Computed values

crystal; space group; system; method; remark; result
MgSb2Se4; C2/m, No. 12; -; r2SCAN with spin–orbit coupling; The undoped crystal's own electrons and holes change the coefficient by 10 μV/K or more up to 10¹⁸ per cm³ at 900 K, and the second set's often at heavier doping and lower temperature too. Those values hang on the gap, and on giving electrons and holes the same relaxation time. r2SCAN usually makes a gap too narrow. HSE06 gives these bands a gap of 1.21 eV; "thermopower of the undoped material at 600 K assuming DOS-proportional scattering -677 uV/K; thermopower of the undoped material at 900 K assuming DOS-proportional scattering -454 uV/K"
FeMn2Si2; Immm, No. 71; -; PBEsol; -; ΔEf -0.27 eV atom⁻¹
ScNi2Pt; P4/mmm, No. 123; -; r2SCAN with spin–orbit coupling; -; "orbital moment μL of Ni for spins parallel to the c axis 0.027 μ_B; orbital moment μL of Pt for spins parallel to the c axis 0.024 μ_B; orbital contribution to the Pt magnetic moment with spins oriented along the a axis 0.035 μ_B"
Fe2Pt2Ni3; Cmmm, No. 65; -; MACE-MPA-0 (machine-learned potential); -; ΔEf -0.03 eV atom⁻¹
zirconium titanate (ZrTiO4); P-421m, No. 113; uniaxial strain ∥ [001]: +2%, transverse dimensions constant; rigid-ion Morse (force field); -; "strain energy 6.822 meV per atom; uniaxial stress σ (positive in tension) 9.187 GPa"
SrMg2Sn2; I4/mmm, No. 139; uniaxial [110] strain of +2.4%; HSE06; -; lowest zone-centre optic mode frequency (negative when imaginary) 31.49 cm^-1
YMg(100) contact to BaO(100); -; -; r2SCAN+rVV10 with HSE06 band edges; this method failed a lab check: a barrier's change between two metals on one substrate; "n-type Schottky barrier 0.0245 eV; p-type Schottky barrier 3.20 eV"
Ga2TeSeS; Cc; -; HSE06; -; "ion-clamped dielectric constant 6.63; optical refractive index 2.57; optical birefringence 0.145; sub-bandgap reflectance 0.194; αe 20.5 Å³ per formula unit"
YNi2Sn; Pmma, No. 51; -; r2SCAN; -; "width of the photon-energy range with hyperbolic dispersion 0.00 eV; avg. Im ε_inter for λ from 800 to 2500 nm 46"
In4As2NP; Cm, No. 8; at p = 2 GPa; r2SCAN; -; calculated band-gap energy 0.00 eV
MnAs2S4; C2/m, No. 12; -; r2SCAN+rVV10; -; "largest phonon frequency in the Brillouin zone 377 cm^-1; frequency of the highest longitudinal optical (LO) mode at the Γ point 377 cm^-1; average phonon frequency 189 cm^-1; Debye temp. (from avg. phonon frequency) 363 K; width of the widest forbidden frequency range between phonon bands 0 cm^-1; vibrational energy at 0 K 35.2 meV per atom"
Th2Zn2In; Cmmm, No. 65; -; r2SCAN; -; "unscreened Drude plasma energy 2.92 eV; lowest of the three principal unscreened plasma energies 2.68 eV; ħω of the lowest plasmon 13.57 eV; plasmonic quality factor −ε1/ε2 at 633 nm 0.33; solar absorptivity of the opaque material 35 %; daylight transmittance of a 10 nm film 15 %"
Ra2LuMoO6; Immm, No. 71; -; r2SCAN+U; -; mean atomic volume 15.0 Å^3/atom
Fe7Ir; I4/mmm, No. 139; -; r2SCAN; -; "ε″ (interband, 0.5 eV) 89; ε″ (interband, 0.75 eV) 59; ε″ (interband, 1 eV) 41; ε″ (interband, 1.25 eV) 32; ε″ (interband, 1.5 eV) 27; ε″ (interband, 2 eV) 21"
stillwellite-type barium borophosphate; -; point defect N_O, on the 6c site with fractional coordinates (0.14, 0.32, 0.96); r2SCAN with HSE06 band edges; -; "zero-phonon line (ZPL) for electron capture at q = 0 5.17 eV; relaxation energy E_rel (electron capture, initial charge 0) 1.29 eV; mean phonon energy Eph for capture of an electron by the 0 charge state 98 meV; Huang–Rhys factor (lower bound) for electron capture in the 0 charge state 13.2; classical electron capture barrier for charge state 0 2.90 eV; peak photon energy emitted if electron capture by the 0 charge state is radiative 3.88 eV"
spinel magnesium scandium selenide; -; point defect Al_Mg, at the chemical potential limit most favorable to the defect; r2SCAN with HSE06 band edges; -; formation energy with the Fermi level at midgap -0.39 eV